## PaSrLi2F8 [I-4]
r2SCAN results
absolute difference between majority- and minority-spin VBM energies: 5.37 eV
opposite-spin CBM relative to the overall CBM: 0.65 eV

## C14H28Cu2O20 [P-1]
r2SCAN+rVV10 results
absolute difference between majority- and minority-spin VBM energies: 0.11 eV
opposite-spin CBM relative to the overall CBM: 1.24 eV

## Pu2CaBr6 [C2/m]
r2SCAN+rVV10 results
absolute difference between majority- and minority-spin VBM energies: 4.08 eV
opposite-spin CBM relative to the overall CBM: 0.74 eV

## CoMg30YO32 [P4/mmm]
r2SCAN+U results
absolute difference between majority- and minority-spin VBM energies: 0.83 eV
opposite-spin CBM relative to the overall CBM: 0.02 eV

## Pa(BH4)3 [Fm-3c]
r2SCAN results
absolute difference between majority- and minority-spin VBM energies: 5.00 eV
opposite-spin CBM relative to the overall CBM: 0.34 eV

## GdRa2SbO6 [Fm-3m]
r2SCAN results
absolute difference between majority- and minority-spin VBM energies: 0.00 eV
opposite-spin CBM relative to the overall CBM: 0.19 eV

## TiPuKO6 [P-31c]
r2SCAN+U results
absolute difference between majority- and minority-spin VBM energies: 0.11 eV
opposite-spin CBM relative to the overall CBM: 0.22 eV

## FrMnF4·2H2O [C2/c]
r2SCAN+U results
absolute difference between majority- and minority-spin VBM energies: 1.58 eV
opposite-spin CBM relative to the overall CBM: 1.97 eV